Calculated properties

DFT-PBEsol predicts that MnFeSn2 (P4/mmm) (remark: not the ground state) has a cell volume V (4 atoms) of 63.12 Å³.